We ran r2SCAN+SOC on p-type carriers in Rb<sub>2</sub>ZnH<sub>4</sub> in No. 62 and found that its Seebeck coefficient S at T = 600 K and doping concentration 1e+18 cm⁻³ is 745 μV/K, its Seebeck coefficient S at T = 600 K and doping concentration 1e+19 cm⁻³ is 546 μV/K, its Seebeck coefficient S at T = 600 K and doping concentration 1e+20 cm⁻³ is 348 μV/K and its Seebeck coefficient S at T = 600 K and doping concentration 1e+21 cm⁻³ is 154 μV/K.
We ran r2SCAN+U shifted to the HSE06 gap on GaV<sub>2</sub>O<sub>6</sub> in No. 8 and found that its RI (long-wavelength limit) is 2.16, its high-frequency dielectric constant is 4.68, its 589 nm refractive index is 2.24, its birefringence in the long-wavelength limit is 0.146, its 589 nm birefringence is 0.199 and its lowest photon energy with direct absorption coefficient α<sub>dir</sub> ≥ 1 μm⁻¹ is 1.93 eV.
We ran DFT-r2SCAN on LaSiBO<sub>5</sub> in No. 144 and found that its modulus of elasticity in shear is 68 GPa and its Young's modulus is 178 GPa.
When AgGaS2 in P3m1 (+1.5% uniaxial strain along [11-20]) is calculated with DFT-r2SCAN, the E<sub>strain</sub> is 0.737 meV per atom and the uniaxial stress (+ tensile, − compressive) is 0.838 GPa.
We ran AM05 on In substituting for Mg in Mg2Ga5 in I4/mmm (1 in 12) and found that its electronic density of states near the Fermi level (within about 0.4 eV) is 0.272 states/eV per atom.
When Zr4Fe4Si7 in I4/mmm is calculated with DFT-r2SCAN, the single-crystal elastic constant C11 is 333 GPa, the single-crystal elastic constant C12 is 92.9 GPa, the single-crystal elastic constant C13 is 61.1 GPa, the single-crystal elastic constant C33 is 331 GPa, the single-crystal elastic constant C44 is 97.9 GPa and the single-crystal elastic constant C66 is 131 GPa.
We ran r2SCAN+rVV10 with HSE06 band edges on WSi<sub>2</sub>(110)/ML antimonene (remark: the sheet didn't stay whole; this method failed a lab check: a barrier's change between two contacts, against spectra) and found that its electron Schottky barrier is 0.798 eV and its hole Schottky barrier is 0.671 eV.
We ran DFT-r2SCAN on B2 TiOs in Pm-3m and found that its ΔH<sub>f</sub> is -0.81 eV atom⁻¹.